Ca₂InNi₄Si₃ [#115] by DFT-r2SCAN -> conventional cell volume (10 atoms) 160.8 Å³, volume per atom 16.08 Å³